Simulation summary

r²SCAN+rVV10 gives BaAg5 in P6/mmm a cell volume (Z = 1) of 132.8 Å³.
PBEsol gives rock-salt LaSe in Fm-3m a cell volume (8 atoms) of 218.1 Å³ and a volume per atom of 27.27 Å³.
r²SCAN+rVV10 gives MgHg2Se3 in Imm2 a cell volume (Z = 2) of 335.3 Å³.
PBE gives Ti3Rh in Fm-3m a cell volume (Z = 4) of 251.8 Å³.
r2SCAN gives GeO2 in C2/c a cell volume (Z = 28) of 1108 Å³.
r2SCAN predicts that K2CdCl2Br2 in I4/mmm has a cell volume (Z = 2) of 444.3 Å³.
PBEsol predicts that HfTi3Sn2 in P3m1 has a cell volume of 222.2 Å³ and a number of formula units Z of 2.
r²SCAN+D4 gives CsBiSTe in R3m a cell volume (hexagonal axes, 12 atoms) of 423.8 Å³ and a volume per atom of 35.32 Å³.
r2SCAN predicts that Pb4LuSb3O13 in R3m has a cell volume (hexagonal axes, 63 atoms) of 911.6 Å³.
r2SCAN predicts that Nb2Pd in I4/mmm has a cell volume of 103.3 Å³ and a number of formula units Z of 2.
r²SCAN+D3(BJ) predicts that Ca6MgCd3InGa in I4mm has a cell volume of 648.9 Å³, a number of formula units Z of 2 and a volume per atom of 27.04 Å³.
LDA gives geikielite (MgTiO3) a cell volume (hexagonal axes) of 297.2 Å³ and a number of atoms in the cell of 30.
rVV10 predicts that ErHAt2 in P63/mmc has a cell volume of 228.2 Å³ and a number of formula units Z of 2.
r2SCAN gives YAgCuPb in F-43m a cell volume of 332.0 Å³ and a number of atoms in the cell of 16.
LAK gives Cs2Sb2SSe3 in P1 a cell volume (8 atoms) of 326.3 Å³.
r2SCAN predicts that FeRhIr in Cmcm has a cell volume of 324.5 Å³ and a number of atoms in the cell of 24.